crystal & symmetry & case & method & remark & result \\
\hline
LiTaN$_{2}$ & I$\bar{4}$2d, no. 122 & - & PET-MAD-S 1.6 (machine-learned potential) & - & volume 13.1 Å³ per atom \\
CuCrSe2 & R3m & - & r2SCAN with spin–orbit coupling & - & magnetocrystalline anisotropy constant -0.28 MJ/m³; E$_{MAE}$ -0.13 meV per magnetic atom \\
BeCdZn$_{2}$S$_{4}$ & R3m, no. 160 & - & DFT-PBEsol & - & lowest ω$_{opt}$(Γ) (< 0 if imaginary) 42.04 cm^-1; relative permittivity ε$_{r}$ (electronic contribution, averaged over directions) 6.019; direction-averaged n(0) 2.453; birefringence n$_{∥}$ − n$_{⊥}$ relative to the optic axis 0.054 \\
Hg$_{2}$Cd$_{3}$SSe$_{4}$ & Imm2, no. 44 & - & DFT-r2SCAN & - & bulk modulus K 52 GPa \\
LaGa$_{2}$ (0001)/CrBr$_{3}$ (0001) interface & - & - & r2SCAN+rVV10 & this method failed a lab check: work of separation & work of separation per unit area 1.92 J m⁻² \\
Na2BeSiO4 & P21/c & - & DFT-HSE06 & - & calculated E$_{gap}$ 6.53 eV \\
Mn$_{3}$(AsO$_{4}$)$_{2}$ (manganese orthoarsenate) & P2$_{1}$/c, no. 14 & (10$\bar{4}$) facet, half a layer of O termination above half a layer of O and O & r2SCAN+U & - & outward shift δz of outer O atoms with respect to mid-slab -0.22 Å \\
Ba$_{2}$AuSe & Cmcm, no. 63 & - & r2SCAN+rVV10 & - & bulk modulus K 35 GPa \\
Cu$_{4}$Pt & C2/m, no. 12 & - & DFT-PBEsol & doubtful: it relaxed to a cell whose proportions differ from the given one's by over 8% & lowest ω$_{opt}$(Γ) (< 0 if imaginary) 135.8 cm^-1; e-ph resistivity at 300 K (I ∥ ab) 2.967 micro-ohm cm; ρ$_{c}$ (phonon-limited, 300 K) 2.992 micro-ohm cm; λ$_{ep}$ 0.111; conduction-electron mean free path at 300 K 31.87 nm \\
NiRhPt & Cmcm, no. 63 & - & DFT-r2SCAN & - & volume 13.4 Å³ per atom \\
NpHBr$_{5}$ & C2/c, no. 15 & - & r2SCAN+rVV10 & - & distance to the convex hull 30 meV/atom; cohesive energy 3.28 eV per atom; crystallographic density D$_{x}$ 4.92 g/cm^3; heat of formation with spin-orbit effects included -1.181 eV per atom \\
ScGaO$_{3}$ & P6$_{3}$cm, no. 185 & - & DFT-r2SCAN & - & spontaneous polarization 8.4 μC/cm²; barrier height for polarisation switching, upper bound 2.6 meV/atom; upper bound to the double-well depth of the polar distortion 2.6 meV/atom; ideal polarisation reversal field (upper limit) 7.0 MV/cm; E$_{nonpolar}$ − E$_{polar}$ 2.6 meV/atom \\